formula	symmetry	case	theory	remark	result
Ba2Pd3As5 (barium palladium arsenide)	Ibam	-	r²SCAN	-	electrons per atom (filled shells, Ba 5p) 6.0; band centre from the Fermi level (filled shells, Ba 5p) -13.44 eV; electrons per atom (filled shells, Pd 4d) 9.3; band centre from the Fermi level (filled shells, Pd 4d) -3.19 eV; electrons per atom (filled shells, As 4s) 1.8; band centre from the Fermi level (filled shells, As 4s) -11.02 eV
Mo7N8 (molybdenum nitride)	P2/m	-	r²SCAN	-	volume 10.4 Å³ per atom
Ni-Cu-Ga compound NiCuGa	Amm2	-	rVV10	-	density of states within about 0.2 eV of the Fermi level 0.398 states/eV per atom
diamond-cubic Ge	Fd-3m	B on Ge's site next to Sb on Ge's site	HSE06	shallow levels aren't counted	only stable charge 0 e
Mg-Y-Zn compound Mg3YZn3	P6_3/m	(0001) surface, 6.8 Å film	r²SCAN	-	work function 3.84 eV
Y-V-Ir compound Y2VIr3	R-3m	-	optB88-vdW	-	density of states within about 0.4 eV of the Fermi level 0.591 states/eV per atom
Ba-Sc-Pt-Ga compound BaScPt2Ga2	P-3m1	-	r²SCAN	-	width of hyperbolic range 0.22 eV; mean interband ε2 from 800 to 2500 nm 24
Y-Sc-Al compound Y3Sc2Al3	Immm	-	r²SCAN	-	shear modulus 40.1 GPa; Young's modulus 99.4 GPa; Poisson ratio 0.24; density 3.81 g/cm³; hydrostatic bulk modulus 63.7 GPa; universal anisotropy index 2.4